crystal & symmetry & functional & remark & result \\
\hline
LaPd5P2 & Immm & DFT-r2SCAN & - & colour CIELAB (L*) 72; colour CIELAB (a*) 4; colour CIELAB (b*) 0.00; colour CIELAB (C*) 4 \\
N48 U1 W23 (010) & C222, no. 21 & DFT-r2SCAN & - & surface energy 1.4 J/m2 \\
Pt4 Si7 & R-3m, no. 166 & DFT-r2SCAN & - & energy of formation -0.5 eV/atom \\
Gd1 Ni1 Si2 & Cmcm, no. 63 & DFT-r2SCAN & - & colour CIELAB (L*) 75; colour CIELAB (a*) 1; colour CIELAB (b*) 3; colour CIELAB (C*) 3 \\
amorphous Al40Zn37Si23 oxide & - & r2SCAN with HSE06's shift & a learned potential made the glass & refractive index at 633 nm 1.704 \\
LiCaGaN2 & P21/c & DFT-r2SCAN & - & isochoric specific heat at 298 K 0.657 J/(g K) \\
Co2 Gd2 O7 Sr1 & P21, no. 4 & r2SCAN+U & - & energy above hull 38 meV/atom; density 7.21 g/cm³ \\
SiO2(100) (rutile structure) with a Ni(111) overlayer & - & r2SCAN+rVV10 & - & spacing 1.92 Å \\